Calculated properties

Y4PtAu3Sn4 [P-43m] | r2SCAN | phonon-limited resistivity at 300 K along the most conductive direction (r2SCAN): 26.89 μΩ·cm | resistivity anisotropy ρ_max/ρ_min (r2SCAN): 1.00 | phonon contribution to the resistivity at 77 K (Ziman formula, r2SCAN meta-GGA): 4.58 μΩ·cm | temperature coefficient of the phonon-limited resistivity at 300 K in r2SCAN: 0.355 % per K | Drude relaxation time at 300 K (r2SCAN): 23.4 fs | plasma energy ħω_p (r2SCAN): 2.79 eV
Sc₃ZrH₄S₂ [P3m1] | r2SCAN | phonon-limited resistivity at 300 K along the most conductive direction (r2SCAN): 20.45 μΩ·cm | resistivity anisotropy ρ_max/ρ_min (r2SCAN): 2.35 | phonon contribution to the resistivity at 77 K (Ziman formula, r2SCAN meta-GGA): 4.37 μΩ·cm | temperature coefficient of the phonon-limited resistivity at 300 K in r2SCAN: 0.390 % per K | Drude relaxation time at 300 K (r2SCAN): 11.3 fs | plasma energy ħω_p (r2SCAN): 3.61 eV
Y₂Ir₃Si (yttrium iridium silicide) [R-3m] | r2SCAN | phonon-limited resistivity at 300 K along the most conductive direction (r2SCAN): 23.07 μΩ·cm
ZrNb₂C₃ (zirconium niobium carbide) [P-3m1] | r2SCAN | phonon-limited resistivity at 300 K along the most conductive direction (r2SCAN): 40.74 μΩ·cm | resistivity anisotropy ρ_max/ρ_min (r2SCAN): 1.21 | phonon contribution to the resistivity at 77 K (Ziman formula, r2SCAN meta-GGA): 5.49 μΩ·cm | temperature coefficient of the phonon-limited resistivity at 300 K in r2SCAN: 0.409 % per K | Drude relaxation time at 300 K (r2SCAN): 5.1 fs | plasma energy ħω_p (r2SCAN): 4.70 eV